- gallium-doped silicon with a dopant concentration of 10^19.15 cm⁻³, grown at 960 °C under a hydrogen partial pressure of 10^−3.5 bar and subsequently annealed at 400 °C: r2SCAN (remark: in holes, at the solubility limit) doping limit in cm⁻³ (log10) 20.19